Calculated properties

CrNi2Ga2 (Cmmm)
functional: r2SCAN
energy relative to competing phases: 64 meV/atom
crystal binding energy relative to isolated atoms: 3.95 eV/atom
DOS at E$_{F}$: 0.33 per eV per atom